Q: What does r²SCAN give for trigonal Cs₂FeCuH₆ (P3̄m1)?
A: The total spin moment is 0.00 μB per formula unit.

Task: estimate the r²SCAN result for Sr4In3 (C2/c).
Answer: total spin moment 0.00 μB per formula unit